At the PBE+U level, CrO(OH) (P2₁3, #198) shows a unit-cell volume of 123.7 Å³, a number of atoms in the cell of 16 and a volume per atom of 7.730 Å³.
According to r²SCAN, Mg₄CuIn₃ (P4/mmm, #123) has a volume of the conventional unit cell of 166.3 Å³ and a number of atoms in the cell of 8.
According to revPBE, TiSiO₄ (Cmmm, #65) has a cell volume (12 atoms) of 114.1 Å³.
According to r2SCAN+D3, SnP2S6 (R3) has a unit cell volume (hexagonal axes) of 609.4 Å³ and a number of formula units Z of 3.
At the PBEsol level, Mg₃Au₂In₃Ge (Cm, #8) shows a cell volume V (18 atoms) of 384.1 Å³ and a volume per atom of 21.34 Å³.
According to PBEsol, SrPb₄Se₄S (Immm, #71) has a conventional cell volume of 563.9 Å³, a number of atoms in the cell of 20 and a volume per atom of 28.20 Å³.
At the rVV10 level, BP (P6̄m2, #187) shows a unit cell volume of 66.28 Å³ and a number of formula units Z of 2.
At the r²SCAN level, CaRhBi₂ (Cmcm, #63) shows a unit cell volume of 437.3 Å³ and a number of atoms in the cell of 16.